Computed values

CdZn3SeTe3 (Amm2) by Stillinger-Weber (force field) => volume of the unit cell 451.7 Å³, number of formula units Z 2, volume per atom 28.23 Å³
SbAl₄PAs₄ (R3m, No. 160) by SCAN => volume of the unit cell (hexagonal axes) 722.5 Å³, number of atoms in the cell 30
Ti₅Ga₂C₃ (R3̄m, No. 166) by r2SCAN => volume of the unit cell (hexagonal axes) 388.2 Å³, number of atoms in the cell 30
Li₂InAlSe₄ (I4̄, No. 82) by r2SCAN+D4 => volume of the unit cell (16 atoms) 390.2 Å³
ScSbGa2O6 (R3) by PBEsol => volume of the unit cell (hexagonal axes) 672.7 Å³, number of formula units Z 6, volume per atom 11.21 Å³
LiOsO₄ (P1̄, No. 2) by r2SCAN => volume of the unit cell 129.1 Å³, number of formula units Z 2
Sr2ScTaO6 (P4/mmm) by MACE-MPA-0 (machine-learned potential) => volume of the unit cell (Z = 1) 136.6 Å³
GeS₂ (P4₁2₁2, No. 92) by OFR2 => volume of the unit cell (Z = 4) 276.9 Å³
AlBP₂ (P3m1, No. 156) by PBEsol => volume of the unit cell (Z = 1) 63.13 Å³, volume per atom 15.78 Å³
Mn₂Sn (Pnma, No. 62) by r2SCAN => volume of the unit cell 206.8 Å³, number of formula units Z 4
elpasolite Cs₂AgScBr₆ by HSEsol => volume of the unit cell (Z = 4) 1294 Å³, volume per atom 32.34 Å³
SrRu₂Ge₂ (I4/mmm, No. 139) by LDA => volume of the unit cell (10 atoms) 184.1 Å³